Calculated properties

compound, space group, case, theory, remark, result, experiment
S3 Sb8, R-3m, (01-18) surface, r²SCAN+D4, perhaps lowered by a distortion, surface formation energy 0.42 J/m^2, -
YFeO3, P4mm, -, DFT-HSE06, not the ground state, theoretical energy gap 2.47 eV, YFeO3 (Pnma): band gap = 2.6 eV
Ag2 As1 K1 O4, I-42m, -, r²SCAN shifted to the HSE06 gap, -, ordinary refractive index at 589 nm 1.95; refractive index n in the crystallographic c direction at λ = 589 nm 1.91, -
Al4 Au4 La3, Immm, -, DFT-r2SCAN, -, R(450 nm) 48 %; R(550 nm) 47 %; R(633 nm) 51 %; R(650 nm) 52 %, -
Cu1 Hg1 O2, C2/m, "(010) surface, 7.5-Å-thick slab", DFT-PBEsol, -, total magnetic moment per atom 0.05 μB per atom, -
TbZnSbO, P4/nmm, -, "PBEsol, with HSE06's band energies", -, "acoustic phonon contribution to electron resistivity (to the nearest 5%) 15 %; electron momentum scattering time 17 fs; electron mobility along the highest-mobility axis (full matrix elements) 31 cm² V⁻¹ s⁻¹; abs(S) at ne = 10¹⁸ cm⁻³ (same model) 510 uV/K; conduction-band density-of-states mass from the HSE06 band structure 1.59 m0; μn in the basal plane of a hexagonal, trigonal or tetragonal structure 31 cm² V⁻¹ s⁻¹", -
F6 Na1 Tl3, Fm-3m, -, DFT-r2SCAN, -, density 7.38 g/cm³; energy relative to competing phases -14 meV atom⁻¹; cohesive energy 3.47 eV atom⁻¹, -
WC-type ZrS, P-6m2, -, DFT-HSE06, -, theoretical energy gap 0.00 eV, "ZrS (NaCl type, Fm-3m): band gap = 0 eV (a metal, no gap)"